DFT results

- RbTlRuBr6 (P312): r²SCAN+rVV10 energy above the convex hull 92 meV per atom, crystal binding energy relative to isolated atoms 2.92 eV atom⁻¹, mass per unit volume 4.65 g/cc, energy of formation including the spin-orbit interaction -0.819 eV atom⁻¹
- Zn2Mg2RbP3 (R-3m): r²SCAN energy above the convex hull 55 meV per atom, crystal binding energy relative to isolated atoms 2.72 eV atom⁻¹, mass per unit volume 3.31 g/cc